Pd3AgO6 (Cmmm) by r²SCAN → unit cell volume (Z = 2) 229.5 Å³
Nb4Co4SiGe3 (P-43m) by HSE → unit cell volume 177.2 Å³, number of formula units Z 1
rhombohedral tungsten disulphide by r2SCAN+D3(BJ)-ATM → unit cell volume (hexagonal axes) 163.8 Å³, number of formula units Z 3
Nb2Cd (Fmmm) by r2SCAN+rVV10 → unit cell volume 222.2 Å³, number of atoms in the cell 12
BaPt5Ge3 (Cmcm) by r²SCAN → unit cell volume 679.3 Å³, number of formula units Z 4
Ni2GeSi (Pmc2_1) by GGA-PBEsol → unit cell volume (8 atoms) 99.80 Å³
SrPd2P4 (I4/mmm) by MACE-MPA-0 (machine-learned potential) → unit cell volume (14 atoms) 280.5 Å³, volume per atom 20.04 Å³
LiY8Cu3P4O8 (P6_3mc) by r²SCAN → unit cell volume 734.4 Å³, number of atoms in the cell 48